{"formula": "Zn5PbSe4Te2", "sg": "P3m1, No. 156", "xc": "DFT-PBEsol", "unit cell volume [Å³]": 317.8, "number of atoms in the cell": 12, "volume per atom [Å³]": 26.48}
{"formula": "Cu2Ac2O5", "sg": "Pmmm, No. 47", "xc": "DFT (r2SCAN)", "volume of the conventional unit cell [Å³]": 122.0, "number of formula units Z": 1}
{"formula": "Fe2CrCSn", "sg": "P4/mmm, No. 123", "xc": "hybrid DFT (HSE06)", "remark": "doubtful", "unit cell volume (5 atoms) [Å³]": 70.83, "volume per atom [Å³]": 14.17}
{"formula": "Ti3C2O", "sg": "C2/m", "xc": "DFT-PBEsol", "unit cell volume [Å³]": 235.1, "number of formula units Z": 4, "volume per atom [Å³]": 9.795}
{"formula": "PtLaAsO6", "sg": "P312, No. 149", "xc": "MACE-MPA-0 (machine-learned potential)", "cell volume V [Å³]": 119.6, "number of formula units Z": 1, "volume per atom [Å³]": 13.29}
{"formula": "stishovite (SiO2)", "sg": "P42/mnm", "xc": "revPBE+D3(BJ)", "unit cell volume (Z = 2) [Å³]": 46.68, "volume per atom [Å³]": 7.779}
{"formula": "Heusler Ni2MnGe", "xc": "DFT (r2SCAN)", "cell volume (16 atoms) [Å³]": 191.8}
{"formula": "FeMn3Hf2", "sg": "R-3m, No. 166", "xc": "DFT-PBEsol", "volume of the unit cell (hexagonal axes) [Å³]": 243.1, "number of formula units Z": 3}
{"formula": "TiTaP", "sg": "Pnma, No. 62", "xc": "PET-OMat-S (machine-learned potential)", "unit cell volume (12 atoms) [Å³]": 179.4}
{"formula": "HfGeO4", "sg": "I4_1/a, No. 88", "xc": "optB88-vdW", "cell volume [Å³]": 252.5, "number of atoms in the cell": 24, "volume per atom [Å³]": 10.52}
{"formula": "VWSe2Te2", "sg": "P3m1", "xc": "SCAN+rVV10", "cell volume V [Å³]": 137.5, "number of formula units Z": 1, "volume per atom [Å³]": 22.91}
{"formula": "AlBAs2", "sg": "P-4m2, No. 115", "xc": "TM", "unit cell volume [Å³]": 71.41, "number of atoms in the cell": 4, "volume per atom [Å³]": 17.85}
{"formula": "CrMn2O6", "sg": "P4_2/mnm, No. 136", "xc": "r²SCAN+U", "unit cell volume [Å³]": 167.4, "number of atoms in the cell": 18}
{"formula": "Hf8O13", "sg": "R-3, No. 148", "xc": "MACE-MPA-0 (machine-learned potential)", "cell volume (hexagonal axes, 63 atoms) [Å³]": 901.3, "volume per atom [Å³]": 14.31}
{"formula": "PbTlI3", "sg": "Cmcm, No. 63", "xc": "DFT (r2SCAN)", "unit cell volume (Z = 4) [Å³]": 845.1, "volume per atom [Å³]": 42.26}
{"formula": "monoclinic ZrO2", "sg": "P21/c", "xc": "CHGNet 0.3.0 (machine-learned potential)", "unit cell volume [Å³]": 147.0, "number of formula units Z": 4}